Simulation summary

crystal	system	functional	computed energy of the absorption threshold above the fundamental gap [eV]	real part of the complex refractive index at 589 nm	birefringence Δn at 589 nm
crednerite (CuMnO$_{2}$)	gap: HSE06, wavelength: 589, thickness: 100	an independent-particle absorption spectrum (r2SCAN+U, shifted to HSE06's gap)	0.44	2.63	0.549